First-principles data

crystal	symmetry	theory	result
Sc4GeO8	C2/m	hybrid DFT (HSE06)	unit-cell volume (Z = 2) 310.0 Å³
ordered In0.5Ga0.5Se	P-6m2	PET-OMat-S+D3(BJ) (machine-learned potential)	unit-cell volume 215.6 Å³; number of atoms in the cell 8
HfZr7O4	Cm	MACE-MPA-0 (machine-learned potential)	unit-cell volume 388.1 Å³; number of formula units Z 2
tetragonal CaTiO3	I4/mcm	hybrid DFT (HSE06)	unit-cell volume (Z = 4) 222.4 Å³